DFT results

| compound | space group | method | result |
|---|---|---|---|
| PuThTl2Se4 | P2/m | r2SCAN+rVV10 | plutonium 6d occupation number per atom 1.8; plutonium 5f occupation number per atom 5.7; centre of gravity of the occupied Pu 5f states with respect to the Fermi energy -0.67 eV; selenium 4p occupation number per atom 4.5; centre of gravity of the occupied Se 4p states with respect to the Fermi energy -3.96 eV |
| SnIr2Mg | P4/mmm | r²SCAN | iridium 5d occupation number per atom 8.4; centre of gravity of the occupied Ir 5d states with respect to the Fermi energy -2.62 eV; tin 5s occupation number per atom 1.3; centre of gravity of the occupied Sn 5s states with respect to the Fermi energy -8.96 eV; tin 5p occupation number per atom 2.9; centre of gravity of the occupied Sn 5p states with respect to the Fermi energy -4.67 eV |
| In2Ni4Y3 | C2/m | r²SCAN | indium 5p occupation number per atom 2.6; centre of gravity of the occupied In 5p states with respect to the Fermi energy -2.68 eV |
| Ni5GeSe2 | I4/mmm | r2SCAN+rVV10 | selenium 4p occupation number per atom 4.4; centre of gravity of the occupied Se 4p states with respect to the Fermi energy -4.23 eV |
| Bi2ZnTi8 | C2/m | r²SCAN | titanium 3d occupation number per atom 3.0; centre of gravity of the occupied Ti 3d states with respect to the Fermi energy -1.18 eV; zinc 3d occupation number per atom 9.9; centre of gravity of the occupied Zn 3d states with respect to the Fermi energy -6.85 eV; bismuth 6s occupation number per atom 1.7; centre of gravity of the occupied Bi 6s states with respect to the Fermi energy -11.74 eV |
| ScMnO3 | P63cm | r2SCAN+U | manganese 3d occupation number per atom 4.9; Mn 3d-band center vs. VBM (occupied states) -3.33 eV; scandium 3d occupation number per atom 1.1; Sc 3d-band center vs. VBM (occupied states) -3.42 eV; oxygen 2p occupation number per atom 5.0; O 2p-band center vs. VBM (occupied states) -3.20 eV |
| BaNbSbO6 | P-31c | r²SCAN | antimony 5p occupation number per atom 1.0; Sb 5p-band center vs. VBM (occupied states) -4.11 eV; oxygen 2p occupation number per atom 5.0; O 2p-band center vs. VBM (occupied states) -1.79 eV |
| Pd3LaSi | P4mm | r²SCAN | lanthanum 5d occupation number per atom 1.9; centre of gravity of the occupied La 5d states with respect to the Fermi energy -2.95 eV; lanthanum 4f occupation number per atom 0.2; centre of gravity of the occupied La 4f states with respect to the Fermi energy -2.41 eV; palladium 4d occupation number per atom 9.3; centre of gravity of the occupied Pd 4d states with respect to the Fermi energy -3.53 eV |
| Ba(IO3)2·H2O | C2/c | r²SCAN | oxygen 2p occupation number per atom 5.0; O 2p-band center vs. VBM (occupied states) -1.88 eV |
| V5La4Si4O22 | P-1 | r2SCAN+U | silicon 3p occupation number per atom 0.9; Si 3p-band center vs. VBM (occupied states) -6.82 eV; oxygen 2p occupation number per atom 5.0; O 2p-band center vs. VBM (occupied states) -4.83 eV |
| InCo2Zr2 | P4/mbm | r²SCAN | zirconium 4d occupation number per atom 3.2; centre of gravity of the occupied Zr 4d states with respect to the Fermi energy -2.09 eV; cobalt 3d occupation number per atom 7.8; centre of gravity of the occupied Co 3d states with respect to the Fermi energy -2.16 eV; indium 5s occupation number per atom 1.1; centre of gravity of the occupied In 5s states with respect to the Fermi energy -6.20 eV |
| RhMoZr6 | I4/mmm | r²SCAN | zirconium 4d occupation number per atom 3.1; centre of gravity of the occupied Zr 4d states with respect to the Fermi energy -1.52 eV; molybdenum 4d occupation number per atom 5.5; centre of gravity of the occupied Mo 4d states with respect to the Fermi energy -1.54 eV; rhodium 4d occupation number per atom 8.2; centre of gravity of the occupied Rh 4d states with respect to the Fermi energy -3.10 eV |
| RhLaGe | P21/c | r²SCAN | germanium 4s occupation number per atom 1.4; centre of gravity of the occupied Ge 4s states with respect to the Fermi energy -8.82 eV; germanium 4p occupation number per atom 2.7; centre of gravity of the occupied Ge 4p states with respect to the Fermi energy -2.86 eV |
| Ga5RuHf | P4/mmm | r²SCAN | hafnium 5d occupation number per atom 3.3; centre of gravity of the occupied Hf 5d states with respect to the Fermi energy -3.09 eV; ruthenium 4d occupation number per atom 7.6; centre of gravity of the occupied Ru 4d states with respect to the Fermi energy -2.68 eV; gallium 4s occupation number per atom 1.0; centre of gravity of the occupied Ga 4s states with respect to the Fermi energy -7.05 eV |
| Co2YLaSi4 | Pm | r²SCAN | lanthanum 5d occupation number per atom 2.5; centre of gravity of the occupied La 5d states with respect to the Fermi energy -2.86 eV; lanthanum 4f occupation number per atom 0.2; centre of gravity of the occupied La 4f states with respect to the Fermi energy -1.98 eV; yttrium 4d occupation number per atom 2.2; centre of gravity of the occupied Y 4d states with respect to the Fermi energy -2.79 eV |
| ZnCu5Mg2 | P4/mmm | r²SCAN | copper 3d occupation number per atom 9.8; centre of gravity of the occupied Cu 3d states with respect to the Fermi energy -3.16 eV; zinc 3d occupation number per atom 10; centre of gravity of the occupied Zn 3d states with respect to the Fermi energy -7.52 eV |
| C20H15I2NO | P-1 | r2SCAN+rVV10 | nitrogen 2p occupation number per atom 3.3; N 2p-band center vs. VBM (occupied states) -4.96 eV; iodine 5p occupation number per atom 4.9; I 5p-band center vs. VBM (occupied states) -1.43 eV |
| NpThMgO6 | P-31c | r2SCAN+U | thorium 6d occupation number per atom 1.3; Th 6d-band center vs. VBM (occupied states) -2.90 eV; thorium 5f occupation number per atom 0.6; Th 5f-band center vs. VBM (occupied states) -1.80 eV; neptunium 6d occupation number per atom 1.7; Np 6d-band center vs. VBM (occupied states) -3.39 eV |
| ZnCo3Zr3 | Cmcm | r²SCAN | zirconium 4d occupation number per atom 3.2; centre of gravity of the occupied Zr 4d states with respect to the Fermi energy -2.20 eV; cobalt 3d occupation number per atom 8.0; centre of gravity of the occupied Co 3d states with respect to the Fermi energy -1.83 eV; zinc 3d occupation number per atom 9.9; centre of gravity of the occupied Zn 3d states with respect to the Fermi energy -7.31 eV |
| CuPdZr2F11 | C2/m | r²SCAN | copper 3d occupation number per atom 9.7; centre of gravity of the occupied Cu 3d states with respect to the Fermi energy -1.15 eV; palladium 4d occupation number per atom 8.4; centre of gravity of the occupied Pd 4d states with respect to the Fermi energy -2.96 eV; zirconium 4d occupation number per atom 1.5; centre of gravity of the occupied Zr 4d states with respect to the Fermi energy -7.33 eV |
| BaPdZn3 | Cmcm | r²SCAN | barium 5p occupation number per atom 6.0; centre of gravity of the occupied Ba 5p states with respect to the Fermi energy -13.96 eV; palladium 4d occupation number per atom 9.6; centre of gravity of the occupied Pd 4d states with respect to the Fermi energy -3.16 eV; zinc 3d occupation number per atom 10; centre of gravity of the occupied Zn 3d states with respect to the Fermi energy -7.40 eV |
| InMg3Sc4 | I4/mmm | r²SCAN | scandium 3d occupation number per atom 2.0; centre of gravity of the occupied Sc 3d states with respect to the Fermi energy -1.03 eV; indium 5s occupation number per atom 1.4; centre of gravity of the occupied In 5s states with respect to the Fermi energy -5.80 eV; indium 5p occupation number per atom 3.2; centre of gravity of the occupied In 5p states with respect to the Fermi energy -2.03 eV |
| BPBr6 | Pnma | r2SCAN+rVV10 | boron 2p occupation number per atom 2.3; phosphorus 3p occupation number per atom 2.7; bromine 4p occupation number per atom 5.2; Br 4p-band center vs. VBM (occupied states) -1.93 eV |
| Au4CuSr2Si3 | P-4m2 | r²SCAN | copper 3d occupation number per atom 9.8; centre of gravity of the occupied Cu 3d states with respect to the Fermi energy -2.54 eV; gold 5d occupation number per atom 9.6; centre of gravity of the occupied Au 5d states with respect to the Fermi energy -5.41 eV; silicon 3p occupation number per atom 3.4; centre of gravity of the occupied Si 3p states with respect to the Fermi energy -3.30 eV |
| C5H14Cl2N2O3Pt | P-1 | r2SCAN+rVV10 | nitrogen 2p occupation number per atom 3.3; N 2p-band center vs. VBM (occupied states) -6.90 eV; hydrogen 1s occupation number per atom 0.5; H 1s-band center vs. VBM (occupied states) -5.72 eV; platinum 5d occupation number per atom 8.5; Pt 5d-band center vs. VBM (occupied states) -1.84 eV |
| ZrSrNa2Cl8 | P2/m | r2SCAN+rVV10 | zirconium 4d occupation number per atom 2.3; chlorine 3p occupation number per atom 5.6; Cl 3p-band center vs. VBM (occupied states) -1.80 eV |
| SnAlPd4Ba2 | P-3m1 | r²SCAN | tin 5s occupation number per atom 1.5; centre of gravity of the occupied Sn 5s states with respect to the Fermi energy -7.84 eV; tin 5p occupation number per atom 3.1; centre of gravity of the occupied Sn 5p states with respect to the Fermi energy -2.84 eV |
| Mg2Pd3Zn3 | Pmmm | r²SCAN | palladium 4d occupation number per atom 9.6; centre of gravity of the occupied Pd 4d states with respect to the Fermi energy -3.32 eV; zinc 3d occupation number per atom 10; centre of gravity of the occupied Zn 3d states with respect to the Fermi energy -7.58 eV |
| CoP2O7 | P21 | r2SCAN+U | cobalt 3d occupation number per atom 6.7; phosphorus 3p occupation number per atom 1.0; oxygen 2p occupation number per atom 5.0 |
| MoNaKBr6 | P-31c | r2SCAN+U+rVV10 | potassium 3p occupation number per atom 6.0; K 3p-band center vs. VBM (occupied states) -12.04 eV; molybdenum 4d occupation number per atom 4.5; Mo 4d-band center vs. VBM (occupied states) -3.00 eV; bromine 4p occupation number per atom 5.4; Br 4p-band center vs. VBM (occupied states) -1.54 eV |
| Au3Ag2 | C2/m | r²SCAN | silver 4d occupation number per atom 9.9; centre of gravity of the occupied Ag 4d states with respect to the Fermi energy -4.64 eV; gold 5d occupation number per atom 9.8; centre of gravity of the occupied Au 5d states with respect to the Fermi energy -4.30 eV |
| Ru4Ir3 | P63/m | r²SCAN | ruthenium 4d occupation number per atom 7.1; centre of gravity of the occupied Ru 4d states with respect to the Fermi energy -3.48 eV; iridium 5d occupation number per atom 7.8; centre of gravity of the occupied Ir 5d states with respect to the Fermi energy -4.13 eV |